crystal; space group; theory; result
PrAl₃C₃; P6₃/mmc, #194; r²SCAN+rVV10; "unit-cell volume 185.1 Å³; number of atoms in the cell 14"
Sc₂SnO₅; Cmc2₁, #36; HSE12; "volume of the unit cell 374.5 Å³; number of formula units Z 4"
HfTiAsB; P6₃mc, #186; PBEsol; volume of the conventional unit cell (Z = 2) 120.7 Å³
sodium chromium disulfide; P6₃mc, #186; PBE; "volume of the conventional unit cell 144.1 Å³; number of atoms in the cell 8"
AuCuIn; P6₃/mmc, #194; PBEsol; "cell volume 99.14 Å³; number of atoms in the cell 6"
In₄GaAl₃N₈; P3m1, #156; PET-OMAD-S (machine-learned potential); "unit cell volume 208.8 Å³; number of formula units Z 1"
thallium(I) chloride; P2₁3, #198; r²SCAN+rVV10; "unit-cell volume 238.5 Å³; number of formula units Z 4; volume per atom 29.81 Å³"
Nb₆PtC₄; Cmcm, #63; r2SCAN; conventional cell volume (Z = 4) 579.5 Å³
NbMoIr₆; P6̄m2, #187; LAK; "cell volume 120.4 Å³; number of atoms in the cell 8"
PrPt; Pnma, #62; revTPSS; volume of the unit cell (8 atoms) 191.5 Å³
RbYF4; P4/mmm; PET-MAD-S 1.6 (machine-learned potential); "unit cell volume 96.92 Å³; number of atoms in the cell 6"
alpha-Ti; P63/mmc; LDA; "unit cell volume 32.23 Å³; number of atoms in the cell 2"
MoCoGe; Pnma; r2SCAN; unit-cell volume (Z = 4) 158.1 Å³
spinel ZnIn2O4; Fd-3m; PBEsol; "unit cell volume 707.6 Å³; number of formula units Z 8"
Ir₂BiAsS₂; P2₁, #4; r2SCAN; unit cell volume (12 atoms) 217.6 Å³
Ti₁₂CO₃N₂; Cmm2, #35; MACE-MPA-0 (machine-learned potential); "unit-cell volume 447.3 Å³; number of atoms in the cell 36"
SmCoGe₂; Cmcm, #63; r2SCAN; "unit cell volume 288.6 Å³; number of formula units Z 4"
Cs₂SnAs₂; Ibam, #72; r2SCAN; "conventional cell volume 812.1 Å³; number of formula units Z 4; volume per atom 40.61 Å³"
PdPbBi₂; P4/nmm, #129; r2SCAN; "unit cell volume (8 atoms) 215.2 Å³; volume per atom 26.90 Å³"
GdYPd₆In; P3m1, #156; MACE-MPA-0 (machine-learned potential); "unit cell volume (9 atoms) 174.4 Å³; volume per atom 19.38 Å³"
C₆H₁₀Cl₄N₄Pd; P1̄, #2; r²SCAN+D3(BJ); "unit-cell volume 306.6 Å³; number of formula units Z 1; volume per atom 12.26 Å³"
LaNi₄Ir; Cmmm, #65; r2SCAN; unit cell volume (12 atoms) 176.5 Å³
Sr₄CaCd; P4/mmm, #123; HSE06; "unit-cell volume 281.2 Å³; number of atoms in the cell 6"
PdAu; P2/m, #10; PBEsol; "conventional cell volume 94.46 Å³; number of formula units Z 3"